r²SCAN, for one domain at 0 K run on NaNb3O8 (Cm) finished: absolute c-axis piezoelectric strain coefficient d33 = 36.0 pC/N
r²SCAN, for one domain at 0 K run on CeHfO4 (P21) finished: absolute c-axis piezoelectric strain coefficient d33 = 0.0 pC/N
r²SCAN, for one domain at 0 K run on rhombohedral BaTiO3 (R3m) finished: absolute c-axis piezoelectric strain coefficient d33 = 12.8 pC/N
r²SCAN, for one domain at 0 K run on chalcopyrite NaPN2 finished: absolute c-axis piezoelectric strain coefficient d33 = 0.0 pC/N
r²SCAN, for one domain at 0 K run on Li4H3F (P3m1) finished: absolute c-axis piezoelectric strain coefficient d33 = 61.1 pC/N
r²SCAN+rVV10, for one domain at 0 K run on LiCaLaN2 (P3m1) finished: absolute c-axis piezoelectric strain coefficient d33 = 25.0 pC/N
r²SCAN+rVV10, for one domain at 0 K run on Ca2MgN2 (Cmc21) finished: absolute c-axis piezoelectric strain coefficient d33 = 5.5 pC/N
r²SCAN+rVV10, for one domain at 0 K run on Na6ZnS4 (P63mc) finished: absolute c-axis piezoelectric strain coefficient d33 = 12.5 pC/N
PBEsol, for one domain at 0 K run on Li4(BH4)Cl3 (Cc) finished: absolute c-axis piezoelectric strain coefficient d33 = 26.1 pC/N
r²SCAN, for one domain at 0 K run on BaGa12O19 (P63mc) finished: absolute c-axis piezoelectric strain coefficient d33 = 4.2 pC/N
r²SCAN, for one domain at 0 K run on ordered Rb0.5Li0.5Cl (P3121) finished: absolute c-axis piezoelectric strain coefficient d33 = 0.0 pC/N
r²SCAN, for one domain at 0 K run on α-B2O3 (P3121) finished: absolute c-axis piezoelectric strain coefficient d33 = 0.0 pC/N
r²SCAN, for one domain at 0 K run on rhombohedral BiAlO3 (R3c) finished: absolute c-axis piezoelectric strain coefficient d33 = 17.7 pC/N
r²SCAN, for one domain at 0 K run on ZrO(SO4) (I-4m2) finished: absolute c-axis piezoelectric strain coefficient d33 = 0.0 pC/N
r²SCAN, for one domain at 0 K run on SrBe3O4 (P-62c) finished: absolute c-axis piezoelectric strain coefficient d33 = 0.0 pC/N